Calculated properties

compound  space group  method  result
Ga2InN3  Pmn21, #31  PBEsol  unit cell volume (Z = 2) 151.5 Å³; volume per atom 12.62 Å³
Ba8SbAs3  Amm2, #38  PBEsol  volume of the conventional unit cell (24 atoms) 889.6 Å³
NaHCl2  Pnnm, #58  r²SCAN+D3(BJ)-ATM  conventional cell volume (Z = 2) 161.8 Å³
MoTeO5  Ima2, #46  r²SCAN+rVV10  unit-cell volume 432.0 Å³; number of formula units Z 4
barium zirconate (BaZrO3)  I4/mcm, #140  r²SCAN+rVV10  unit-cell volume 295.2 Å³; number of formula units Z 4
GaSeF  Pnnm, #58  SevenNet-l3i5+D3(BJ) (machine-learned potential)  cell volume (12 atoms) 233.9 Å³; volume per atom 19.49 Å³
Pd3Co2Fe2  I4mm, #107  EAM (force field)  unit cell volume 181.0 Å³; number of formula units Z 2
NH6CuSe2O6Cl  Pnma, #62  r²SCAN+U  cell volume V 788.1 Å³; number of formula units Z 4
NiGd6Te2  P-62m, #189  PBEsol  unit cell volume 234.1 Å³; number of formula units Z 1; volume per atom 26.01 Å³
Sn2Ge3Se2TeS2  Cm, #8  PBEsol  cell volume V 476.8 Å³; number of formula units Z 2
AlBi2ScO6  R3, #146  PBE  conventional cell volume (hexagonal axes, 30 atoms) 382.6 Å³
tetragonal thallium indium diselenide  I4/mcm, #140  r²SCAN+rVV10  volume of the conventional unit cell (Z = 4) 447.0 Å³
CuRhTi  Pnma, #62  r2SCAN  cell volume V (Z = 4) 165.1 Å³
LuLaCl2Br4  C2, #5  rev-vdW-DF2  unit cell volume (16 atoms) 554.5 Å³
RhAgF6  P-1, #2  r2SCAN  volume of the conventional unit cell 107.6 Å³; number of atoms in the cell 8
MgTiCuZn  F-43m  PET-MAD-S 1.6 (machine-learned potential)  cell volume (Z = 4) 240.8 Å³; volume per atom 15.05 Å³
Te2MoO9  Cmmm, #65  PBE  volume of the unit cell (Z = 2) 359.0 Å³
Ga2BeTe2  I41/amd, #141  r2SCAN  unit-cell volume (80 atoms) 2109 Å³; volume per atom 26.36 Å³
SnMoS4  Cmmm, #65  PBE  volume of the conventional unit cell 264.1 Å³; number of formula units Z 2
HfBiYO5  Pbca, #61  r²SCAN+rVV10  unit cell volume (Z = 8) 909.4 Å³; volume per atom 14.21 Å³
GaPt5FeMn3  P4/nmm, #129  r2SCAN  cell volume V (Z = 2) 290.8 Å³; volume per atom 14.54 Å³
In2Mg4N  I41/amd, #141  r2SCAN  conventional cell volume 508.6 Å³; number of atoms in the cell 28
Ga2SbBi  P4mm, #99  LDA  cell volume (Z = 1) 99.78 Å³
InGa3N4  R3m, #160  CHGNet 0.3.0 (machine-learned potential)  conventional cell volume (hexagonal axes, 24 atoms) 304.7 Å³; volume per atom 12.70 Å³